First-principles data

| compound | symmetry | theory | result |
|---|---|---|---|
| rhombohedral GaCr2VO6 | R3 | r²SCAN+U | average electron effective mass 19.00 m₀ |
| monoclinic RbTlCuCl4 | P2_1/m | HSE06 hybrid DFT | calculated smallest direct gap 2.21 eV; calculated band gap with SOC 2.14 eV |